Q: What does r2SCAN give for WMo2C3 (space group Cm)?
A: The unit cell volume (Z = 2) is 124.4 Å³.